L12 Ni$_{3}$Fe
functional: PBEsol
unit cell volume (Z = 1): 42.39 Å³

monoclinic Y$_{2}$RhSi$_{2}$ in C2/m
functional: r²SCAN
unit cell volume (Z = 4): 393.1 Å³
volume per atom: 19.66 Å³

trigonal Hf$_{2}$VS$_{4}$Te$_{2}$ in P3m1
functional: rev-vdW-DF2
unit cell volume: 207.4 Å³
number of atoms in the cell: 9

tetragonal Pb$_{3}$TiO$_{5}$ in I4/mcm
functional: LDA+U
unit cell volume (Z = 4): 534.2 Å³